Q: What does r²SCAN give for Ba2SrUO6 (P21/c)?
A: The total spin moment is 0.00 μB/formula unit.

Q: What does r²SCAN+rVV10 give for monoclinic silver ruthenium fluoride (AgRuF₇) (P2₁/c)?
A: The total spin moment is 0.00 μB/formula unit.

Q: What does r²SCAN give for orthorhombic ErMgNi intermetallic (Cmcm) (remark: 4f moments left out)?
A: The total spin moment is 0.00 μB/formula unit.

Q: What does r²SCAN give for tetragonal Eu₃SiO₅ (P4/ncc)?
A: The total spin moment is 21.00 μB/formula unit.